Calculated properties

HSE06 run on WTiB2 (space group Amm2, No. 38) finished: formation energy = -0.9 eV per atom